DFT results

crystal; symmetry; case; theory; remark; result
RbTlO; #160; -; MACE-MPA-0 (machine-learned potential); -; lowest zone-center optical phonon frequency (negative if imaginary) 56.73 1/cm
YO₂; #2; at 300 K; r²SCAN; -; "heat-carrier mean free path (median) 29 nm; κ-weighted median phonon speed 3.3 km/s; thermal-conductivity-weighted median phonon lifetime 7.4 ps"
Pu₇GeBr₁₂; #148; -; r²SCAN+U; -; computed Eg^SOC 0.00 eV
Ag₃Bi₃InS₈; #166; -; r²SCAN; metallic, and in good metals electrons carry most of the heat; "bulk/shear modulus ratio 3.21; longitudinal elastic wave velocity (vl) 3.74 km/s; transverse elastic wave velocity vt 1.76 km/s; average acoustic velocity 1.98 km/s; θ_Debye 208 K; minimum lattice thermal conductivity κ_min 0.50 W/(m K)"
La₂MnReIn₁₀; #139; -; LDA; doubtful: it includes the strain energy of another functional's geometry; heat of formation -0.2 eV per atom
Ca₂IrZnN; #123; -; r²SCAN; -; "unscreened free-electron (Drude) plasma energy 4.17 eV; lowest of the three principal unscreened plasma energies 4.08 eV; lowest-energy plasmon 8.80 eV; plasmonic quality factor −ε1/ε2 at 633 nm 0.67; fraction of incident sunlight absorbed by an opaque specimen 42 %"
Yb₅Au₃; #140; -; r²SCAN; metallic, and in good metals electrons carry most of the heat; "bulk/shear modulus ratio 2.77; longitudinal elastic wave velocity (vl) 2.55 km/s; transverse elastic wave velocity vt 1.26 km/s; average acoustic velocity 1.42 km/s; θ_Debye 142 K; minimum lattice thermal conductivity κ_min 0.32 W/(m K)"
delafossite CuRhO2; R-3m; -; r²SCAN; -; "elastic constant C11 239 GPa; elastic constant C12 109 GPa; elastic constant C13 159 GPa; elastic constant C33 427 GPa; elastic constant C44 27.1 GPa; elastic constant C14 -6.8 GPa"
Mg3Hg; Pm-3m; -; r²SCAN; -; "root-mean-square band velocity at EF 11.83 10⁵ m/s; intraband plasma frequency for a-axis polarisation 7.81 eV; plasma frequency along the b axis 7.81 eV; c-axis plasma frequency 7.81 eV"
Ca₂GaSn₄; #139; -; r²SCAN; -; "elastic constant C11 96.9 GPa; elastic constant C12 20.0 GPa; elastic constant C13 28.2 GPa; elastic constant C33 56.0 GPa; elastic constant C44 18.9 GPa; elastic constant C66 23.0 GPa"
BaBe₂N₂; #140; at 600 K; r²SCAN; -; "median group velocity of heat-carrying phonons along the direction of highest thermal conductivity 4.1 km/s; median phonon lifetime (heat-carrying modes, κ_max direction) 1.0 ps"
CsPaH₂Br₈; #2; -; r²SCAN+rVV10; -; "mean atoms-in-molecules (AIM) basin volume for Cs 39.2 Å3; mean atoms-in-molecules (AIM) basin volume for Pa 18.8 Å3; mean atoms-in-molecules (AIM) basin volume for H 5.4 Å3; mean atoms-in-molecules (AIM) basin volume for Br 38.2 Å3"
YScIr; #62; -; r²SCAN; -; "elastic constant C11 140 GPa; elastic constant C12 78.9 GPa; elastic constant C13 67.1 GPa; elastic constant C22 128 GPa; elastic constant C23 87.1 GPa; elastic constant C33 120 GPa"
Sr3Pt2O6; C2/c; at 300 K; r²SCAN; -; "median group speed of heat-carrying modes in the direction of poorest heat conduction 1.7 km/s; median τph (heat carriers, lowest-κ direction) 14 ps"
La₄B₄Cl₅; #12; -; r²SCAN; -; "number of electrons in occupied 5d states per La atom 1.7; centroid of the occupied La 5d PDOS (EF = 0) -3.80 eV; number of electrons in occupied 4f states per La atom 0.2; centroid of the occupied La 4f PDOS (EF = 0) -3.01 eV; number of electrons in occupied 2p states per B atom 2.3; centroid of the occupied B 2p PDOS (EF = 0) -3.76 eV"
K₂MoBr₆; #87; -; r²SCAN+U+rVV10; -; "number of electrons in occupied 3p states per K atom 6.0; occupied K 3p band center relative to the valence band maximum -12.15 eV; number of electrons in occupied 4d states per Mo atom 4.5; occupied Mo 4d band center relative to the valence band maximum -2.85 eV; number of electrons in occupied 4p states per Br atom 5.4; occupied Br 4p band center relative to the valence band maximum -1.54 eV"